Computed values

formula  symmetry  method  remark  result
CoNi3Si8 (cobalt nickel silicide)  P4/mmm  r²SCAN  -  unit-cell volume 153.3 Å³; number of formula units Z 1; volume per atom 12.77 Å³
AlCrRhO6 (aluminum chromium rhodium oxide)  P42nm  r²SCAN  -  unit-cell volume (Z = 2) 172.3 Å³
In3GaP3As  Pmm2  PW91  -  unit-cell volume 204.9 Å³; number of formula units Z 1
intermetallic PtAgCuAl  Pmmm  optB88-vdW  -  unit-cell volume 60.20 Å³; number of atoms in the cell 4
InAl2As3  I-4m2  GFN1-xTB (tight binding)  doubtful: it relaxed to a cell whose proportions differ from the given one's by over 8%  unit-cell volume (Z = 2) 275.4 Å³
ZnIn2SSe3  P1  PET-OMat-S (machine-learned potential)  -  unit-cell volume (Z = 1) 193.0 Å³; volume per atom 27.57 Å³
Ba2La2O2Se2S  C2/m  r²SCAN  -  unit-cell volume 489.5 Å³; number of atoms in the cell 18; volume per atom 27.19 Å³
B1 gallium(III) nitride  -  GFN1-xTB (tight binding)  -  unit-cell volume (Z = 4) 88.03 Å³
chalcopyrite ZnSiAs2  I-42d  PET-OMAD-S (machine-learned potential)  -  unit-cell volume 342.2 Å³; number of atoms in the cell 16
intermetallic Mo2Ru  Cmme  HSE06  -  unit-cell volume 177.5 Å³; number of formula units Z 4
Mg2PbP2 (magnesium lead phosphide)  P-3m1  r²SCAN+rVV10  -  unit-cell volume (Z = 1) 112.6 Å³
InGa3As2SbP  Pm  LDA  -  unit-cell volume 193.6 Å³; number of formula units Z 1
cubic cadmium sulphide  F-43m  GGA-PBEsol  -  unit-cell volume (8 atoms) 197.5 Å³
GeBiSbSe4  I-4m2  MACE-MPA-0 (machine-learned potential)  -  unit-cell volume (14 atoms) 381.0 Å³
Sn2Ge3Si3  Cm  GGA-PBEsol  -  unit-cell volume 388.8 Å³; number of formula units Z 2
HgZn5Se6 (mercury zinc selenide)  C222  Stillinger-Weber (force field)  -  unit-cell volume 566.0 Å³; number of atoms in the cell 24